At the r²SCAN level, Fe5 Pd1 in Cmmm shows a net magnetic moment of 14.48 μB/formula unit.
At the r2SCAN+rVV10 level, Al2(SeO3)3·6H2O in P-62c shows a magnetic moment per formula unit of 0.00 μB.
According to PBE, La3S4 in I-43d has a total magnetic moment per formula unit of 0.00 μB.
At the r²SCAN level, Co3 Ga3 Ge1 in R3m shows a net magnetic moment of 0.00 μB/formula unit.
At the r²SCAN level, C2 La1 Ni1 in Cc shows a total spin moment of 0.00 μB/formula unit.
At the r2SCANh level, Ir1 O32 V8 Y7 in I4̄ (remark: the magnetic order is undecided) shows a net magnetic moment of 4.00 μB/formula unit.
According to r²SCAN, double perovskite Sr₂MgMoO₆ in I4/m has a net magnetic moment of 0.00 μB per formula unit.
According to PBE, Co1 Ti1 in Pm3̄m (remark: doubtful) has a net magnetic moment of 0.87 μB/formula unit.
At the r²SCAN level, Hg4 N6 Zr9 in R3̄m shows a magnetic moment of 0.00 μB/formula unit.
At the r²SCAN level, Ge1 Ni9 Ta2 in P4/mmm shows a magnetic moment of 0.65 μB per formula unit.
According to r2SCAN+rVV10, Al1 Ba2 Se5 Y1 in Cmc2₁ has a net magnetic moment of 0.00 μB/formula unit.
According to N12, SmCoGe in P4/nmm (remark: other calculations of this phase find no net moment) has a net magnetisation of 5.97 μB per formula unit.
At the r²SCAN level, Ti3RuO8 in Pmmm shows a total spin moment of 0.00 μB per formula unit.
At the r2SCAN+rVV10 level, Mg1 N2 S1 Sm1 in P4/nmm (remark: 4f moments left out) shows a total magnetic moment of 0.00 μB per formula unit.
At the rMS-RPBEl level, Co2 Mn1 Sn3 in Cmmm (remark: other calculations of this phase find no net moment) shows a total spin moment of 3.88 μB per formula unit.
At the r²SCAN level, Pd3 Pt1 in Pmm2 shows a total magnetic moment of 1.63 μB/formula unit.
At the r2SCAN+U level, Cu2 Ge1 O4 in C2/m shows a magnetic moment of 0.00 μB per formula unit.
At the r²SCAN level, P1 S1 Si2 Ta1 Zr1 in P2₁/m shows a total magnetic moment of 0.00 μB per formula unit.
According to r2SCAN+rVV10, Ba2 In7 Li1 in P4̄m2 has a magnetic moment per formula unit of 0.00 μB.
According to r²SCAN, Co1 Cr1 Ga1 V1 in F4̄3m has a total magnetic moment of 0.99 μB/formula unit.
At the r²SCAN level, GaSn9 in I-4 shows a total magnetic moment of 0.00 μB/formula unit.
At the r2SCAN+rVV10 level, Bi2 Mn2 Pd1 in P2/m shows a magnetic moment of 0.00 μB/formula unit.
At the r²SCAN level, Hf2 S2 Ti3 in C2/m (remark: the magnetic order is undecided) shows a magnetic moment per formula unit of 0.75 μB.
According to r2SCAN+rVV10, CaSn2As2 in R-3m has a total magnetic moment of 0.00 μB per formula unit.
According to r²SCAN, Ni2VTe3 in P21/m has a net moment of 0.00 μB/formula unit.
At the r²SCAN level, Ca26NiO27 in Fm-3m (remark: the magnetic order is undecided) shows a magnetic moment of 2.00 μB per formula unit.
According to r2SCAN+rVV10, Br6 Hg1 Np1 Rb2 in R3̄ has a net magnetic moment of 0.00 μB per formula unit.
At the r²SCAN level, Na6Sn2(BO3)4(SO4) in Fd-3 shows a net magnetic moment of 0.00 μB/formula unit.
According to r²SCAN, Ge1 Hf2 O8 Si1 in C2/m has a net magnetisation of 0.00 μB per formula unit.
According to r2SCAN+rVV10, Ag16 Cr1 Hg8 Se32 Sn7 in Cm (remark: the magnetic order is undecided) has a net magnetisation of 0.00 μB per formula unit.
At the LAK level, Mn2CoGa in F-43m shows a magnetic moment of 7.98 μB/formula unit.
At the mBEEF level, CuCo2Sn2 in Pmma (remark: doubtful: the run may have ended in a false, metastable or unconverged electronic or spin state; another spin order may be lower) shows a net magnetic moment of 1.94 μB per formula unit.